RPBE against the same structure gives AlAsO4 [I41md] (compare: structure) a ΔE (RPBE) relative to the lower-lying structure in the trial report of 152 meV per atom.